DFT results

Compound  Symmetry  Functional  Remark  Result
BaLa2ZnO5  I4/mcm  r²SCAN  -  unit cell volume 552.6 Å³; number of atoms in the cell 36
ZrTaO4  I41md  r²SCAN  -  cell volume V 295.9 Å³; number of formula units Z 4
Li₂Nb₂Se₃O  P3m1  DFT-LDA  -  volume of the unit cell 120.6 Å³; number of atoms in the cell 8
ScPd₅Se  P4/mmm  r²SCAN  -  unit cell volume 115.1 Å³; number of atoms in the cell 7; volume per atom 16.45 Å³
Zn₁₆Sn₈Si₈BiP₃₁  P1  r²SCAN  -  volume of the unit cell (64 atoms) 1344 Å³
BaSrTi2O6  Cm  rigid-ion Morse (force field)  doubtful  unit-cell volume 249.0 Å³; number of atoms in the cell 20; volume per atom 12.45 Å³
VN3S2Br2  P-1  r2SCAN+rVV10  -  cell volume (16 atoms) 325.6 Å³
Nb₄Pd₃Pt₉  Cm  PET-OMat-S (machine-learned potential)  -  unit cell volume (32 atoms) 508.3 Å³